[r2SCAN+rVV10] α-Pt2Si(112)/rhombohedral B(11-20): shortest distance across = 2.01 Å, interface dipole = 1.04 eV
[r2SCAN] Ir3Sn2Ge2 (#12), 119Sn Mössbauer effect: isomer shift against CaSnO3 or SnO2 (Sn) = 1.79 mm/s, quadrupole splitting (Sn) = -1.39 mm/s, field gradient Vzz (Sn) = 15.6 ×10²¹ V/m², field gradient's asymmetry (Sn) = 0.68